Calculated properties

DFT-r2SCAN run on clinopyroxene ZnSiO3 (C2/c) finished: gravimetric heat capacity at constant volume (298 K) = 0.593 J/g·K
DFT-r2SCAN run on ν-DyBO3 (P-1) finished: gravimetric heat capacity at constant volume (298 K) = 0.367 J/g·K
DFT-r2SCAN run on Au2O16S4Y (C2/m) finished: gravimetric heat capacity at constant volume (298 K) = 0.427 J/g·K
r2SCAN+rVV10 run on Ca2MgSn3Te6 (C2/m) finished: gravimetric heat capacity at constant volume (298 K) = 0.239 J/g·K
DFT-r2SCAN run on F7SrTa (P21/m) finished: gravimetric heat capacity at constant volume (298 K) = 0.462 J/g·K
r2SCAN+rVV10 run on CdZn4Te4S (Imm2) finished: gravimetric heat capacity at constant volume (298 K) = 0.260 J/g·K
r2SCAN+rVV10 run on PSbSr2Zn (P21/m) finished: gravimetric heat capacity at constant volume (298 K) = 0.302 J/g·K
DFT-r2SCAN run on ordered ZnSe0.5S0.5 (P3m1) finished: gravimetric heat capacity at constant volume (298 K) = 0.383 J/g·K
r2SCAN+rVV10 run on TlTeF5 (Pnma) finished: gravimetric heat capacity at constant volume (298 K) = 0.357 J/g·K
r2SCAN+rVV10 run on BAsO3 (P21/c) finished: gravimetric heat capacity at constant volume (298 K) = 0.585 J/g·K
DFT-r2SCAN run on AlCaLiN2 (P21/c) finished: gravimetric heat capacity at constant volume (298 K) = 0.868 J/g·K
DFT-r2SCAN run on GeIn2MgN4 (I-42m) finished: gravimetric heat capacity at constant volume (298 K) = 0.382 J/g·K
DFT-r2SCAN run on SrCrTeO6 (P-31c) finished: gravimetric heat capacity at constant volume (298 K) = 0.454 J/g·K
DFT-r2SCAN run on Sm3BeCrS7 (P63) finished: gravimetric heat capacity at constant volume (298 K) = 0.361 J/g·K
DFT-r2SCAN run on BO3Y (P-1) finished: gravimetric heat capacity at constant volume (298 K) = 0.547 J/g·K
r2SCAN+U run on Cr4F11O (C2) finished: gravimetric heat capacity at constant volume (298 K) = 0.726 J/g·K
DFT-r2SCAN run on Hf3O3N2 (Cm) finished: gravimetric heat capacity at constant volume (298 K) = 0.245 J/g·K
r2SCAN+rVV10 run on RbAuCl4 (C2/c) finished: gravimetric heat capacity at constant volume (298 K) = 0.331 J/g·K
r2SCAN+U run on CoO14S2Tb2Te2 (P-1) finished: gravimetric heat capacity at constant volume (298 K) = 0.403 J/g·K
DFT-r2SCAN run on Al4BaF4O16Sr11 (P422) finished: gravimetric heat capacity at constant volume (298 K) = 0.477 J/g·K
DFT-r2SCAN run on ordered Mg0.75Zn0.25O (P4/mmm) finished: gravimetric heat capacity at constant volume (298 K) = 0.755 J/g·K
DFT-r2SCAN run on ilmenite-type KO3Sb finished: gravimetric heat capacity at constant volume (298 K) = 0.459 J/g·K
r2SCAN+rVV10 run on ordered MoTe1.5Se0.5 (P3m1) finished: gravimetric heat capacity at constant volume (298 K) = 0.215 J/g·K
r2SCAN+U run on F4InV (C2/c) finished: gravimetric heat capacity at constant volume (298 K) = 0.534 J/g·K
DFT-r2SCAN run on AlCuSe4Zn2 (I-42m) finished: gravimetric heat capacity at constant volume (298 K) = 0.347 J/g·K
DFT-r2SCAN run on BaInAlF6 (P3m1) finished: gravimetric heat capacity at constant volume (298 K) = 0.488 J/g·K
DFT-r2SCAN run on LaMg2H7 (P41212) finished: gravimetric heat capacity at constant volume (298 K) = 0.580 J/g·K
DFT-r2SCAN run on β-C2CdO4 finished: gravimetric heat capacity at constant volume (298 K) = 0.533 J/g·K
r2SCAN+rVV10 run on chalcopyrite AgGaTe2 finished: gravimetric heat capacity at constant volume (298 K) = 0.223 J/g·K
DFT-r2SCAN run on Ba2Ta2TeO10 (Pbca) finished: gravimetric heat capacity at constant volume (298 K) = 0.309 J/g·K
r2SCAN+rVV10 run on AsGeP (C2) finished: gravimetric heat capacity at constant volume (298 K) = 0.377 J/g·K
DFT-r2SCAN run on AgBO2 (I-42d) finished: gravimetric heat capacity at constant volume (298 K) = 0.437 J/g·K